Mg2VO4 (spinel, Fd-3m, Z = 8) | experimental | conventional cell volume 592.7 Å³
CdSnP2 (chalcopyrite, I-42d, Z = 4) | experimental | conventional cell volume 401 Å³